According to r2SCAN+rVV10 with HSE06 band edges, F$_{\mathrm{Te}}$ in ordered MgTe$_{0.75}$S$_{0.25}$ (Pmn2$_1$) (site 2a at 0 0.16 0.61) has a transition level ε(0/+1) measured from the VBM of 2.41 eV, a transition level ε(0/+1) measured down from the CBM of 0.93 eV, a transition level ε(-1/0) measured from the VBM of 2.48 eV and a transition level ε(-1/0) measured down from the CBM of 0.86 eV.

At the DFT (r2SCAN) level, the (01-1) surface of BiZrO4 (P-1) (ending in O over O and O) shows a surface energy per unit area of 0.71 J m-2.

According to r2SCAN with hybrid band edges, an a-Ga$_2$Mg$_2$O$_5$/GaN gate stack (remark: a learned potential made the glass) has a VBO (barrier for holes from GaN into Ga$_2$Mg$_2$O$_5$) of 1.547 eV.

At the WC level, TaNbSb2O10 (Amm2) shows an atomic volume of 16.9 Å³/atom.

According to DFT (r2SCAN), MgTiPd$_2$Cu$_2$Al$_2$ (P$\bar{4}$m2) has a reflectivity at 450 nm of 54 %, a reflectivity at 550 nm of 48 %, a reflectivity at 633 nm of 48 % and a reflectivity at 650 nm of 48 %.

According to DFT (r2SCAN), Sr$_2$Pd$_2$Zn$_3$ (C2/m) has an unscreened plasma frequency of 4.29 eV, a square root of the mean-square Fermi velocity of 5.86 ×10⁵ m/s, a bulk resistivity × electron mean free path of 16.8 ×10⁻¹⁶ Ω m², a lowest Drude plasma frequency of 3.48 eV, a maximum Drude plasma frequency of 4.68 eV and a resistivity scaling figure of merit ρλ for the best axis of 14.5 ×10⁻¹⁶ Ω m².

At the r2SCAN+U level, the (010) face of triclinic nickel(II) metavanadate (outermost layer 3 O, subsurface V, from the bulk band edges) shows a surface electron affinity χ of 5.68 eV.

According to DFT (r2SCAN), BaY$_2$Ni$_4$Ga$_2$ (C2/m) has an unscreened Drude plasma frequency ħω_p of 3.14 eV, a smallest principal Drude plasma energy ħω_p of 2.29 eV, a lowest plasmon energy of 12.01 eV, a LSPR quality factor −ε′/ε″ (λ = 633 nm) of 0.13, a solar absorptance at zero transmittance of 42 % and a luminous transmittance of a 10 nm thick film of 28 %.

At the DFT (r2SCAN) level, Ca$_4$Cd$_3$In (I4/mmm) shows an imaginary part of the interband dielectric function at 0.5 eV of 57, an imaginary part of the interband dielectric function at 0.75 eV of 18, an imaginary part of the interband dielectric function at 1 eV of 8.9, an imaginary part of the interband dielectric function at 1.25 eV of 5.9, an imaginary part of the interband dielectric function at 1.5 eV of 5.2 and an imaginary part of the interband dielectric function at 2 eV of 9.1.

At the SevenNet-l3i5 (machine-learned potential) level, Pd$_4$HgO$_8$ (R$\bar{3}$m) shows a C$_{11}$ of 188.4 GPa, a C$_{12}$ of 62.80 GPa, a C$_{13}$ of 22.95 GPa, a C$_{33}$ of 58.68 GPa and a C$_{44}$ of -6.32 GPa.

According to r2SCAN+U, La2NiPtO6 (P21/c) has a centroid of the La-projected phonon DOS of 132 cm-1, a centroid of the Ni-projected phonon DOS of 221 cm-1, a centroid of the Pt-projected phonon DOS of 192 cm-1 and a centroid of the O-projected phonon DOS of 404 cm-1.

At the r2SCAN with spin–orbit coupling level, holes in Sr5CaAl2O8F2 (Fmm2) shows a S (300 K, doping 1e+18 cm⁻³) of 678 μV/K, a S (300 K, doping 1e+19 cm⁻³) of 480 μV/K, a S (300 K, doping 1e+20 cm⁻³) of 286 μV/K and a S (300 K, doping 1e+21 cm⁻³) of 112 μV/K.

According to DFT (r2SCAN), LaRhGeF (P4/nmm) has an unscreened plasma frequency of 2.67 eV, a square root of the mean-square Fermi velocity of 2.96 ×10⁵ m/s, a bulk resistivity × electron mean free path of 23.7 ×10⁻¹⁶ Ω m², a lowest Drude plasma frequency of 0.61 eV, a maximum Drude plasma frequency of 3.24 eV and a resistivity scaling figure of merit ρλ for the best axis of 16.3 ×10⁻¹⁶ Ω m².

According to Eliashberg theory (on r2SCAN's linear response, with PBEsol's spin-orbit correction), Hf$_3$SiC$_2$ (P6$_3$/mmc) has an electron–phonon coupling constant times mean square phonon energy (r2SCAN, including any spin–orbit correction) of 487 meV² and an ω$_{ln}$ of 20.9 meV.

According to DFT (r2SCAN), Lu3ZnN (Pm-3m) has a shear modulus of 80 GPa and a Young's modulus of elasticity of 190 GPa.

At the HSE06+D3 level, C$_8$H$_6$N$_2$O$_2$S$_4$ (P$\bar{1}$) (at 6 GPa) shows a maximum first-shell S–neighbour separation r$_{max}$ of 1.733 Å and a volume change of -22.19 %.

According to r2SCAN+U, Zn$_2$MnSbO$_6$ (P1) has a Néel temperature of 13 K, a mean-field critical temperature of 20 K, a T$_{CW}$ of -2.3 K, a bandwidth of spin-wave excitations of 3.5 meV, a fastest spin-wave speed of 1.2 km s⁻¹ and a lowest spin-wave speed c$_{min}$ of 0.24 km s⁻¹.

At the DFT (r2SCAN) level, Y$_2$SiTe (I4$_1$/amd) shows a DOS within ~0.2 eV of E$_F$ of 0.131 states/eV per atom.

According to hybrid DFT (HSE06), a neutral Si interstitial in SnSi6 (C2/m) (42-atom cell, Sn-rich) (remark: doubtful: it includes the strain energy of another functional's geometry) has an E$_f$ of 3.86 eV.

At the DFT (r2SCAN) level, LaRh$_4$Ir$_2$ (I4/mmm) shows a bulk modulus K of 222 GPa.

According to r2SCAN with HSE06 band edges, Dy$_{\mathrm{i}}$ in monoclinic dysprosium sesquioxide (C2/m) (remark: further charges may be stable) has a number of unpaired electrons outside 4f shells in charge state +3 of 0.00, a number of unpaired electrons outside 4f shells in charge state +2 of 1, a number of unpaired electrons outside 4f shells in charge state +1 of 2 and a number of unpaired electrons outside 4f shells in charge state 0 of 1.

According to hybrid DFT (HSE06), In$_{\mathrm{Cd}}$ in Ag$_2$CdSiSe$_4$ (I$\bar{4}$2m) has a transition level ε(0/+1) measured down from the CBM of 0.02 eV.

When SiC (P63mc) is measured, the density is 3.2 g/cm³ (2H wurtzite, single crystal, X-ray density, X-ray diffraction). When SiC (phase not stated) is measured, the cohesive energy is 6.34 eV per atom (bulk 3D crystal). According to r2SCAN+rVV10, 2H-carborundum (P6$_3$mc) has a ρ$_{calc}$ of 3.23 g/cm³, an E$_{hull}$ (compound itself excluded from the hull) of -319 meV per atom and an energy of cohesion of 6.58 eV/atom.

At the a dielectric-dependent hybrid with spin–orbit coupling level, NaSbO3/K0.5Ag0.5TaO3 on SrTiO3(001) (remark: this method failed a lab check: barrier for electrons) shows a ΔE$_c$ (K$_{0.5}$Ag$_{0.5}$TaO$_3$ relative to NaSbO$_3$) of 1.21 eV.